First-principles data

According to r²SCAN+rVV10, LaCuTe2 (P21/c) has a net moment of 0.00 μB/atom. According to DFT-r2SCAN, tetragonal Y2Sc2Ge2N (I4/mmm) has a log moment slope with log volume of 1.27 and a hydrostatic bulk modulus of 98.6 GPa. According to DFT-r2SCAN, YTiTaO6 (P-31c) has a volume of 12.4 Å³/atom. At the MACE-MPA-0+D3(BJ) (machine-learned potential) level, triclinic Ca2MoN3 (P-1) shows an energy of formation of -1.02 eV/atom. At the r²SCAN+U level, monoclinic Ag2MgCoF6 (P21/c) shows a hole mass (along a) of 16 m_e. At the DFT-r2SCAN level, orthorhombic GdCoSi2 (Cmcm) shows a net moment of 0.00 μB/atom. According to DFT-r2SCAN, monoclinic Pr2Ni5B4 (C2/m) has a reflectance (450 nm) of 46 %, a reflectance (550 nm) of 47 %, a reflectance (633 nm) of 52 % and a reflectance (650 nm) of 53 %. According to r²SCAN+U, pyrochlore Dy2V2O7 has a bulk modulus of 216 GPa. At the r²SCAN+rVV10 level, rhombohedral NaTlIBr (R3m) shows a mean Bader charge (Na) of 0.87 e, a mean Bader charge (Tl) of 0.62 e, a mean Bader charge (I) of -0.70 e and a mean Bader charge (Br) of -0.79 e. At the DFT-r2SCAN level, the (010) surface of RaSn (Cmcm) shows a surface energy of 0.27 J/m2. At the DFT-r2SCAN level, cubic Cu2ZrGa (Fm-3m) (remark: metallic, and in good metals electrons carry most of the heat) shows an electronic thermal conductivity by Wiedemann Franz at 300 K (PBEsol) of 33 W/(m K), a bulk over shear modulus of 3.21, a longitudinal sound speed of 4.98 km/s, a transverse sound speed of 2.34 km/s, a mean sound speed of 2.63 km/s, a Debye temperature of 319 K and a minimum lattice thermal conductivity of 0.89 W/(m K). According to r²SCAN+U, tetragonal MgFeSi4O10 (P4/ncc) has an energy above hull of 60 meV/atom and a density of 3.03 g/cm³.